HgIn (10-14) on top of MoGe<sub>2</sub> (001)
functional: r2SCAN+rVV10
work of separation: 2.05 J/m²
shortest distance across: 2.78 Å
contact potential: -0.01 eV

MgI<sub>2</sub> (0001) on top of CaZn<sub>2</sub>P<sub>2</sub> (0001)
functional: r2SCAN+rVV10
work of separation: 0.316 J/m²
shortest distance across: 3.17 Å
interface dipole: -0.946 eV

Ti<sub>2</sub>GaC (0001) on top of TeO<sub>2</sub> (100)
functional: r2SCAN+rVV10
remark: this method failed a lab check: work of separation
work of separation: 5.76 J/m²

Ti<sub>2</sub>GaC (10-10) on top of InGaSb<sub>2</sub> (100) [zincblende (110)]
functional: r2SCAN+rVV10
remark: this method failed a lab check: work of separation
work of separation: 1.22 J/m²

Cu(111) on LiF(001) (rock salt structure)
functional: r2SCAN+rVV10
remark: this method failed a lab check: a work of adhesion's change between two substrates
work of separation: 0.36 J/m²
work of adhesion (at most twice the metal's surface energy): 0.36 J/m²
contact angle: 143 degrees

ErSb (100) on top of V<sub>5</sub>Si<sub>3</sub> (110)
functional: r2SCAN+rVV10
work of separation: 2.28 J/m²
shortest distance across: 2.65 Å
contact potential: 0.0138 eV

Fm-3m Pt(111) on R-3 ZnTiO3(10-14)
functional: r2SCAN+rVV10
remark: this method failed a lab check: work of separation
work of separation: 1.28 J/m²

HfO<sub>2</sub> (010) (Pbca) on top of t-ZrO<sub>2</sub> (001)
functional: r2SCAN+rVV10
work of separation: 3.68 J/m²
shortest distance across: 2.00 Å
interface dipole: 0.04 eV

I4/mmm WSi2(001) on I4/mmm ZrAl3(001)
functional: r2SCAN+rVV10
work of separation: 3.26 J/m²
shortest distance across: 2.51 Å
contact potential: 0.403 eV

Al (100) on top of trigonal La<sub>2</sub>O<sub>3</sub> (0001), lattice match 2
functional: r2SCAN+rVV10
remark: this method failed a lab check: work of separation
work of separation: 1.09 J/m²

ThNi<sub>2</sub> (10-11) on top of hexagonal GaN (10-10)
functional: r2SCAN+rVV10
remark: this method failed a lab check: work of separation
work of separation: 2.99 J/m²

hexagonal GaN (10-10) on top of Sr<sub>2</sub>Si (100)
functional: r2SCAN+rVV10
work of separation: 1.58 J/m²
shortest distance across: 2.48 Å
interface dipole: 1.72 eV

Pa-3 SrN2O6(110) on F-43m GaP(110), fit 2
functional: r2SCAN+rVV10
work of separation: 0.378 J/m²
shortest distance across: 2.10 Å
interface dipole: -0.839 eV

Fm-3m Au(110) on Im-3 IrAs3(110), fit 3
functional: r2SCAN+rVV10
remark: this method failed a lab check: work of separation
work of separation: 2.05 J/m²

Li (100) on top of Sr<sub>3</sub>SnO (100), lattice match 3
functional: r2SCAN+rVV10
work of separation: 1.11 J/m²
shortest distance across: 2.77 Å
contact potential: -0.225 eV

TiSi (001) on top of MgSe<sub>2</sub> (110)
functional: r2SCAN+rVV10
remark: this method failed a lab check: work of separation
work of separation: 1.67 J/m²

Fm-3m Cu(111) on P63mc ZnS(0001)A [4H polytype]
functional: r2SCAN+rVV10
remark: this method failed a lab check: work of separation
work of separation: 1.31 J/m²

Pnma LaYO3(110) on F-43m AlP(110)
functional: r2SCAN+rVV10
work of separation: 1.23 J/m²
shortest distance across: 1.75 Å
interface dipole: -2.04 eV

I-42d AgGaS2(101) on P4/nmm LaOF(001)
functional: r2SCAN+rVV10
work of separation: 0.92 J/m²
shortest distance across: 1.90 Å
interface dipole: 0.17 eV

Ti<sub>2</sub>AlC (0001) on top of Hf<sub>3</sub>Ge (110)
functional: r2SCAN+rVV10
work of separation: 3.85 J/m²
shortest distance across: 2.88 Å
contact potential: 0.89 eV

P63/mmc Ru(10-10) on C2/m Ni3Sn4(100)
functional: r2SCAN+rVV10
work of separation: 3.75 J/m²
shortest distance across: 2.31 Å
contact potential: 0.49 eV

Ag (100) on top of Cu<sub>2</sub>SiSe<sub>3</sub> (010)
functional: r2SCAN+rVV10
remark: this method failed a lab check: work of separation
work of separation: 1.07 J/m²

ZnWO<sub>4</sub> (110) on top of BaMgF<sub>4</sub> (010), lattice match 2
functional: r2SCAN+rVV10
work of separation: 0.439 J/m²
shortest distance across: 2.22 Å
interface dipole: 0.936 eV

RbYS<sub>2</sub> (10-14) on top of MoSe<sub>2</sub> (0001)
functional: r2SCAN+rVV10
work of separation: 0.329 J/m²
shortest distance across: 3.49 Å
interface dipole: -0.383 eV